DFT results

According to r2SCAN on a learned potential's paths, vacancy-mediated beryllium self-diffusion in BeP₂ (beryllium diphosphide) (C2/c) (ion charge: 2, path: the easiest that leads in all three directions) has a migration barrier in all three directions of 2.58 eV.